Computed values

threefold vacancy beside Nb and Mg in HfO2 at Δμ(O) = −2 eV
functional: hybrid DFT (HSE06)
trap depth of the first electron: 2.43 eV
optical trap depth E_opt for the first electron: 3.43 eV
effective Hubbard U of the defect: 0.800 eV
E_b: 1.70 eV